First-principles data

## tetragonal erbium pyrogermanate
HSE06 results
remark: 4f levels left out
calculated band gap: 5.77 eV

## LuAgCs2Cl6 [Fm-3m, cubic]
r²SCAN+rVV10 results
energy above hull: 0.0 meV/atom
cohesive energy: 3.93 eV/atom
density: 4.33 g/cm³

## Sc3As2Se [Immm, orthorhombic], start: PBEsol
G0W0@PBEsol results
lifetime of electrons at 2 eV by G0W0 from PBEsol: 4.3 fs
inelastic mean free path of electrons at 2 eV by G0W0 from PBEsol: 0.9 nm
lifetime of holes at 2 eV by G0W0 from PBEsol: 14.2 fs
inelastic mean free path of holes at 2 eV by G0W0 from PBEsol: 4.8 nm
inelastic mean free path of electrons at 5 eV by G0W0 from PBEsol: 0.8 nm

## Ca4MgS5 [Immm]
r2SCAN results
electron mass (along b): 0.45 m_e
electron mass (along a): 0.45 m_e
electron mass (along c): 0.48 m_e

## AlAu4Ti3 [I4/mmm, tetragonal]
r2SCAN results
electrons per atom (filled shells, Ti 3d): 2.9
band centre from the Fermi level (filled shells, Ti 3d): -1.86 eV
electrons per atom (filled shells, Au 5d): 9.6
band centre from the Fermi level (filled shells, Au 5d): -5.40 eV
electrons per atom (filled shells, Al 3p): 2.7
band centre from the Fermi level (filled shells, Al 3p): -4.15 eV

## SnMg4S6 [Cc, monoclinic]
r2SCAN results
calculated band gap: 2.84 eV

## a-SiO2/largely crystalline HfO2 stack with a dipole layer of 50% Be/50% V oxide
r2SCAN results
remark: a learned potential made the glass
threshold shift: 0.004 V
added thickness: 2.351 Å
energy per cation from its crystalline oxide: 0.193 eV

## V3TiO8 [Cc, monoclinic]
r²SCAN+U results
hole mass (along c): 1.7 m_e
hole mass (along b): 2.2 m_e